La$_3$Pd$_4$Ge$_2$Si$_2$ in Immm, no. 71 by r2SCAN → elastic constant C$_{11}$ 124 GPa, elastic constant C$_{12}$ 74.1 GPa, elastic constant C$_{13}$ 86.9 GPa, elastic constant C$_{22}$ 161 GPa, elastic constant C$_{23}$ 90.3 GPa, elastic constant C$_{33}$ 173 GPa
CaZnP in C2/m by optB88-vdW → calculated bandgap energy 0.8 eV